| formula | space group | method | shear modulus G [GPa] | Young's modulus E [GPa] | ν | volumetric mass density [g/cm^3] | modulus of hydrostatic compression [GPa] | universal anisotropic index |
|---|---|---|---|---|---|---|---|---|
| orthorhombic ZnTaNbO$_{6}$ | P2$_{1}$2$_{1}$2, orthorhombic | DFT (r2SCAN) | 70.9 | 186 | 0.31 | 7.06 | 161 | 0.15 |
| double perovskite La$_{2}$CuIrO$_{6}$ | P$\bar{1}$, triclinic | DFT (r2SCAN) | 32.2 | 90.1 | 0.40 | 8.32 | 142 | 3.2 |